First-principles data

AlMn3Pd4 in No. 139 by r²SCAN -> unscreened plasma energy of the conduction electrons 3.99 eV, −Re(ε)/Im(ε) at a wavelength of 633 nm 0.04, absorptance averaged over the solar spectrum in the opaque limit 41 %, daylight transmittance of a 10 nm film 21 %, energy width ΔE of the hyperbolic window 0.00 eV, ⟨ε2^inter⟩ (800–2500 nm) 37
PdRh4Ru2 in No. 166 by r²SCAN -> G 151 GPa, elastic modulus 383 GPa, negative ratio of transverse to axial strain 0.27, ρ_calc 12.4 g/cm3, bulk modulus 276 GPa, universal anisotropic index 0.48
ZrO2 (zirconium(IV) oxide) in No. 14, copper diffusing interstitially, monoclinic, q = +2, unpaired electrons: 1 by HSE -> 3D migration barrier 2.87 eV
Ag5Ga4In2 in No. 12 by r²SCAN -> Ag 4d partial density of states at the Fermi level per eV per Ag atom 0.053, In 5s partial density of states at the Fermi level per eV per In atom 0.10, In 5p partial density of states at the Fermi level per eV per In atom 0.32, Ga 4s partial density of states at the Fermi level per eV per Ga atom 0.087, Ga 4p partial density of states at the Fermi level per eV per Ga atom 0.39
Ni3Sb2Te2 in No. 12 by r²SCAN -> unscreened plasma energy of the conduction electrons 4.57 eV, minimum unscreened plasma energy over polarizations 3.20 eV, energy of the lowest-lying plasmon 17.63 eV, −Re(ε)/Im(ε) at a wavelength of 633 nm 0.50, absorptance averaged over the solar spectrum in the opaque limit 35 %, daylight transmittance of a 10 nm film 26 %
InO12Tc3 in No. 161 by r²SCAN -> Bader partial charge averaged over In sites 2.14 e, Bader partial charge averaged over Tc sites 2.63 e, Bader partial charge averaged over O sites -0.84 e
NaLuO2 in I41/amd by HSE06+BSE -> real part of the complex refractive index at 589 nm with excitonic effects 2.011
CsF6Rh in No. 148 by r²SCAN -> effective mass of electrons in the (001) plane 34 m_e, me*[001] 36 m_e
corundum (aluminum(III) oxide), carbon replacing aluminum paired with a hydrogen interstitial defect by HSE (remark: C_Al–H_i(+2) may not be converged) -> spin magnetic moment in the +2 charge state 0 Bohr magnetons
CGeV3 in No. 63 by r²SCAN -> reflectivity for light of wavelength 450 nm 47 %, reflectivity for light of wavelength 550 nm 51 %, reflectivity for light of wavelength 633 nm 56 %, reflectivity for light of wavelength 650 nm 57 %
Ba2InPSb in No. 11 by r²SCAN+rVV10 -> formation energy -1.0 eV atom⁻¹
CuBSeS in Cc, electrons by r²SCAN + SOC -> maximum power factor per unit relaxation time (PF/τ) for Seebeck magnitudes ≥ 100 μV/K at room temperature 2.9 ×10¹⁰ W/(m K² s), maximum power factor per unit relaxation time (PF/τ) for Seebeck magnitudes ≥ 100 μV/K at 600 K 26 ×10¹⁰ W/(m K² s)
Ba3Mg2 in No. 123 by r²SCAN -> saturation magnetic polarisation Js 0.008 T, P(EF) -17 %
GeIr2Na2S6 in No. 12 by r²SCAN -> Bader partial charge averaged over Na sites 0.86 e, Bader partial charge averaged over Ge sites 1.30 e, Bader partial charge averaged over Ir sites 0.63 e, Bader partial charge averaged over S sites -0.71 e
Cu9GeHg2 in No. 123 by r²SCAN (remark: doubtful) -> modulus of rigidity (Hill average) 43.96 GPa, ν_VRH 0.355, vL (polycrystal) 4.236 km s⁻¹, transverse acoustic velocity vT in polycrystalline form 2.010 km s⁻¹, Debye characteristic temperature from elastic data 284.1 K
Au4Mg2ScY in No. 166 by r²SCAN -> Fermi-level density of states 0.46 per eV per atom
zinc-blende cadmium(II) telluride in No. 216, silver replacing cadmium paired with indium replacing cadmium by HSE -> binding energy Eb for Ag_Cd′ + In_Cd^{•} -> (Ag_Cd-In_Cd)^{×} (energy released on pairing) 0.32 eV
S2Sc3Te2 in No. 166 by r²SCAN+rVV10 -> cell volume per atom 23 A^3/atom
Al2MnPdPt2Ti2 in No. 115 by r²SCAN -> magnetic moment 0.0 Bohr magnetons per atom
SrSiO3 in P-1, Li on Sr's site, site 2i at 0.41 0.77 0.35 by DD-RSH-CAM (remark: further charges may be stable) -> acceptor ionization energy (-1/0) 2.41 eV, (-1/0) CTL below the CBM 6.15 eV
Cs3AcTa2O8 in P-3m1 by r²SCAN -> Cs 5p electron count per atom (filled states) 5.9, VBM-referenced center of mass of the occupied Cs 5p partial DOS -6.46 eV, Ac 6d electron count per atom (filled states) 1.1, VBM-referenced center of mass of the occupied Ac 6d partial DOS -2.22 eV, Ac 5f electron count per atom (filled states) 0.5, VBM-referenced center of mass of the occupied Ac 5f partial DOS -1.64 eV
indium phosphide (001) contacted by lithium by r²SCAN with HSE06 band edges (remark: this method failed a lab check: a barrier's change between two contacts on one III–V crystal; this method failed a lab check: a barrier's change between two nitrides or other such compounds on Si or Ge) -> n-type SBH -0.49 eV, p-type SBH 1.82 eV
GdMoO5 in No. 14 by r²SCAN -> me* 3.70 m_e
Ag4Al in No. 12 by GGA-PBEsol -> lowest zone-center optical phonon frequency (negative if imaginary) 83.67 1/cm, electron-phonon coupling constant λ 0.299, electron MFP at room temperature 18.44 nm